- Ca2NCl (R-3m): DFT-HSE06 cell volume (hexagonal axes) 228.8 Å³, number of atoms in the cell 12